Computed values

Task: estimate the r2SCAN meta-GGA result for an As atom occupying a Si lattice site (next to 1 Hf, 5 Si, 1 Ta and 3 V) in HfTaVSi<sub>6</sub> in P2, no. 3 (sublattice concentration 1/24).
Answer: unit-cell parameter a 4.736 Å, b lattice parameter 6.557 Å, lattice parameter c 4.788 Å, doped-site bond distance d<sub>avg</sub>, averaged over the 10 nearest neighbours 2.718 Å and atomic volume change ΔΩ/Ω<sub>0</sub> 0.479 %

Q: What does r2SCAN with HSE06 band edges give for an Y self-interstitial in yttrium oxide fluoride in P2<sub>1</sub>/c, no. 14 (remark: further charges may be stable)?
A: The ZPL (h⁺ capture at q = +2) is 3.93 eV, the lattice reorganization energy λ (h⁺ capture, initial q = +2) is 1.03 eV, the mean phonon energy E<sub>ph</sub> for capture of a hole by the +2 charge state is 57 meV, the lower-bound estimate of the Huang–Rhys parameter S for hole trapping in charge state +2 is 18.2, the classical activation barrier to radiationless hole capture at a centre of charge +2 is 2.04 eV and the PL peak position for radiative hole capture by the +2 charge state is 2.90 eV.

Task: estimate the HSE06+D3 result for Li<sub>3</sub>LaAs<sub>2</sub> in P-3m1, no. 164.
Answer: ΔH<sub>f</sub> -1.2 eV/atom

Task: estimate the r2SCAN meta-GGA result for the (101) surface of omeiite (OsAs2) in Pnnm.
Answer: surface formation energy 1.5 J m⁻²

Task: estimate the r2SCAN meta-GGA result for LiEuH<sub>3</sub> in Pm-3m, no. 221.
Answer: magnetic moment per atom 1.4 μB/atom

Task: estimate the HSE06 hybrid DFT result for MgNi<sub>3</sub>F<sub>8</sub> in R-3m, no. 166.
Answer: theoretical direct band gap 6.21 eV

Q: What does r2SCAN meta-GGA give for SrIr<sub>3</sub>Si<sub>2</sub> in P6/mmm, no. 191?
A: The plasma frequency ω<sub>p</sub> is 6.01 eV, the √⟨v_F²⟩ is 8.14 ×10⁵ m/s, the ρ<sub>0</sub> × λ is 12.0 ×10⁻¹⁶ Ω m², the minimum plasma frequency is 3.47 eV, the plasma frequency along the direction where it is highest is 9.18 eV and the resistivity–mean free path product along the best axis is 5.60 ×10⁻¹⁶ Ω m².

Task: estimate the r2SCAN with HSE06 band edges result for the Cr_Sn defect in AgSnO(PO4) in C2/c, no. 15 (remark: further charges may be stable).
Answer: 300 K emission peak width (FWHM) for capture of a CBM electron by the 0 charge state 0.63 eV

Task: estimate the r2SCAN+U result for In<sub>2</sub>Nb<sub>6</sub>VCl<sub>18</sub> in R-3, no. 148.
Answer: atomic volume 23 Å^3/atom

Q: What does r2SCAN+rVV10 give for NiAl (110)/TaSi<sub>2</sub> (11−21) (C40 type)?
A: The work of separation W<sub>sep</sub> is 3.16 J m⁻², the interfacial work of adhesion (bounded above by 2γ of the metal) is 3.16 J m⁻², the contact angle (CA) is 54 ° and the interfacial separation is 1.78 Å.

Task: estimate the r2SCAN with HSE06 band edges result for a F monovacancy in barium fluorotitanate in R-3m, no. 166 (at the chemical potential limit most favorable to the defect).
Answer: defect formation energy at mid-gap -1.27 eV

Task: estimate the HSE06 hybrid DFT result for NbRhP in Pnma, no. 62.
Answer: theoretical band gap E<sub>g</sub> 0.0 eV
When NbRhP (Pnma) is measured, the band gap is 0 eV (C37 (Co2Si type), a metal, no gap).

Task: estimate the r2SCAN meta-GGA result for Co3Ni5 in Pmm2.
Answer: μ<sub>0M</sub> 1.25 T and P(E<sub>F</sub>) -76 %

Q: What does r2SCAN meta-GGA give for BaCa<sub>4</sub>Co<sub>2</sub>N<sub>4</sub> in P4/ncc, no. 130?
A: The effective mass of conduction electrons within the a–b plane is 2.1 m_0 and the m<sub>e</sub>* along c is 1.9 m_0.

Q: What does r2SCAN meta-GGA give for Ag4MgF7 in C2/m?
A: The atomic volume is 13 Å^3/atom.

Task: estimate the r2SCAN meta-GGA result for Zr6NiAs2 in P-62m (remark: metallic, and in good metals electrons carry most of the heat).
Answer: bulk-to-shear modulus ratio 1.82, longitudinal sound velocity 5.61 km/s, v<sub>t</sub> 3.16 km/s, average elastic wave velocity v<sub>m</sub> 3.52 km/s, Debye temp. 389 K and minimum lattice thermal conductivity 0.92 W/(m K)